The (110) surface of Lu2Hf4Ga3C3 in Cmcm was studied in DFT-r2SCAN, where its surface energy γ equals 2.07 J m⁻².
Within DFT-r2SCAN, the rhombohedral ordered Mg0.25Zn0.75(01-12) surface in R-3m (outermost layer 3 Zn, subsurface Mg) is found to have a surface energy γ of 0.92 J m⁻².
Within DFT-PBEsol, the (10-11) surface of Mn2Fe2Co in R-3m (6.3 Å film) (remark: doubtful) is found to have a surface energy γ of 3.32 J m⁻².
Within DFT-PBEsol, the tetragonal Al2 As1 In3 Sb4(100) surface in I-4m2 (4.5 Å slab) is found to have a surface energy γ of 0.43 J m⁻².
Within r²SCAN+rVV10, the orthorhombic ordered LaAs0.25P0.75(201) surface in Cmmm (outermost layer La4AsP3, subsurface La4AsP3) is found to have a surface energy γ of 0.80 J m⁻².
Within DFT-r2SCAN, the orthorhombic Ge1 Ti3(110) surface in Cmcm (10.0 Å slab) is found to have a surface energy γ of 2.22 J m⁻².
the tetragonal Bi1 O2 Y2(101) surface in I4/mmm (outermost layer half a plane of Bi, subsurface O) was studied in DFT-r2SCAN, where its surface energy γ equals 0.85 J m⁻².
The (110) surface of Bi2NiO6 in P42/mnm (ending in O over 2 O) was studied in DFT-r2SCAN, where its surface energy γ equals 0.81 J m⁻².
the orthorhombic Ge1 Ta1(110) surface in Pnma was studied in DFT-r2SCAN, where its surface energy γ equals 0.77 J m⁻².
Within DFT-r2SCAN, the (13-41) surface of Sr4RuO6 in R-3c (remark: may be polar) is found to have a surface energy γ of 1.15 J m⁻².
Within DFT-r2SCAN, the (20-3) surface of Mg6TiO8 in C2/m is found to have a surface energy γ of 1.34 J m⁻².
the rhombohedral Co1 Pd3(11-20) surface in R-3m (6.7 Å slab) was studied in DFT-PBEsol, where its surface energy γ equals 2.00 J m⁻².
Within DFT-r2SCAN, the orthorhombic Au2 Te2 Y7(010) surface in Imm2 (outermost layer half a plane of YTe2, subsurface Y) is found to have a surface energy γ of 0.81 J m⁻².
Within DFT-r2SCAN, the (10-17) surface of Hf4N3 in R3m is found to have a surface energy γ of 1.87 J m⁻².
Within DFT-r2SCAN, the orthorhombic Co1 Er1 Si1(001) surface in Pnma (outermost layer Er, subsurface Si) is found to have a surface energy γ of 1.89 J m⁻².
The (100) surface of Ti3TaW4 in Cmm2 (7.9 Å film) was studied in HISS (remark: doubtful: it includes the strain energy of another functional's geometry), where its surface energy γ equals 3.11 J m⁻².